Compound, Method, Remark, Static ε_zz of the film (z along the normal)
LiTaO3 (11-20)/Rh (110) junction, r²SCAN+rVV10, it rests on a soft mode; this method missed its lab check, 51.3
P21 HfZrO4(001) on Fm-3m NbN(100), r²SCAN+rVV10, this method missed its lab check, 19.9
ferroelectric orthorhombic ZrO2 (100)/ZrN (100) junction, r²SCAN+rVV10, carriers leaked into the film; this method missed its lab check, 21.1